Simulation summary

Pb2SnI6 (R-3m); r²SCAN+rVV10; conventional cell volume (hexagonal axes, 27 atoms): 1129 Å³; volume per atom: 41.81 Å³
Th3B2C3 (P2/m); r2SCAN meta-GGA; conventional cell volume (Z = 1): 129.5 Å³
MoTiCAs (P6_3mc); r²SCAN+SOC; conventional cell volume (8 atoms): 105.5 Å³
CaAgCu3Ni (Cm); r2SCAN meta-GGA; conventional cell volume: 175.1 Å³; number of formula units Z: 2; volume per atom: 14.59 Å³
SrWF6 (P312); DFT (PBEsol); conventional cell volume (8 atoms): 136.4 Å³
Hf2CN (P4/mmm); DFT (PBEsol); conventional cell volume: 47.04 Å³; number of atoms in the cell: 4
Ir9Co2Fe (P4/mmm); r2SCAN meta-GGA; conventional cell volume: 163.6 Å³; number of formula units Z: 1
La2MgCo (C2/m); r2SCAN meta-GGA; conventional cell volume (16 atoms): 445.6 Å³
LaCeTeF4 (P63mc); r²SCAN+U; conventional cell volume: 250.7 Å³; number of atoms in the cell: 14
Mg2Zn3CdSSe5 (P3m1); r²SCAN+rVV10; conventional cell volume (12 atoms): 288.0 Å³
PtIr2Zr (Cmmm); optB88-vdW; conventional cell volume (8 atoms): 128.0 Å³
In3HfZr2 (P4/mmm); WC; conventional cell volume (6 atoms): 127.9 Å³
InMgN (P4/nmm); r²SCAN+rVV10; conventional cell volume (6 atoms): 95.47 Å³
HgAg2GeTe4 (I-42m); r²SCAN+SOC; conventional cell volume: 515.9 Å³; number of formula units Z: 2
Al3Co4W (I4/mmm); r2SCAN meta-GGA; conventional cell volume (Z = 2): 192.7 Å³
Y2Ba2O5 (C2/m); MACE-MPA-0+D3(BJ) (machine-learned potential); conventional cell volume: 316.6 Å³; number of atoms in the cell: 18
GaAgCa2 (Amm2); DFT (PBEsol); conventional cell volume (8 atoms): 205.8 Å³
BeAgF5 (P4/n); r2SCAN meta-GGA; conventional cell volume (Z = 2): 165.5 Å³
Fe21Hf2C6 (Fm-3m); DFT (PBE); conventional cell volume: 1188 Å³; number of atoms in the cell: 116
Ni8Co3Fe (P-31m); r²SCAN+rVV10; conventional cell volume: 126.5 Å³; number of atoms in the cell: 12; volume per atom: 10.54 Å³
Co3PdGe2Si2 (Pm); DFT (PBEsol); conventional cell volume: 102.5 Å³; number of formula units Z: 1; volume per atom: 12.82 Å³
Al2NbMo (P4/mmm); OFR2; conventional cell volume (4 atoms): 62.87 Å³
TaAg2RbTe4 (Pna2_1); r2SCAN meta-GGA; conventional cell volume: 1152 Å³; number of formula units Z: 4
SrNiLiGa (R3m); HSE06 hybrid DFT; conventional cell volume (hexagonal axes, 12 atoms): 252.2 Å³; volume per atom: 21.02 Å³
Nb3Ta (Cmcm); r²SCAN+SOC; conventional cell volume: 288.2 Å³; number of formula units Z: 4
AlBP2 (P-4m2); DFT (PBEsol); conventional cell volume: 62.72 Å³; number of formula units Z: 1; volume per atom: 15.68 Å³
NiVLa2O6 (R-3); r2SCAN meta-GGA (remark: not the ground state); conventional cell volume (hexagonal axes): 353.7 Å³; number of atoms in the cell: 30; volume per atom: 11.79 Å³
Gd2O3 (Ia-3); rVV10; conventional cell volume: 1291 Å³; number of formula units Z: 16
Ni3Ti5Cl24 (C2/m); r²SCAN+U+rVV10; conventional cell volume: 1521 Å³; number of atoms in the cell: 64; volume per atom: 23.77 Å³
LiHfPtAl (F-43m); r2SCAN meta-GGA; conventional cell volume (16 atoms): 247.6 Å³
CoW (P4/mmm); LAK; conventional cell volume (2 atoms): 26.38 Å³
PbY3N (Pm-3m); r2SCAN meta-GGA; conventional cell volume: 111.6 Å³; number of formula units Z: 1; volume per atom: 22.32 Å³